Calculated properties

PrMoN₃ (No. 80); r2SCAN; density 6.32 g/cm³; decomposition energy (negative if stable) 38 meV/atom